DFT (r2SCAN) gives Ni₂Sr₂O₅ in Ima2 (remark: the magnetic order is undecided) a total magnetic moment of 1.51 μB/formula unit. DFT (r2SCAN) predicts that AlCuTi in Imma has a net magnetic moment of 1.32 μB/formula unit. DFT (r2SCAN) gives Pt₂Rh₃Fe₂ in C2/m (remark: not the ground state) a total magnetic moment of 9.09 μB/formula unit. DFT (r2SCAN) predicts that Ta₃CsTe₃ in P6₃/m has a total magnetic moment of 0.00 μB/formula unit.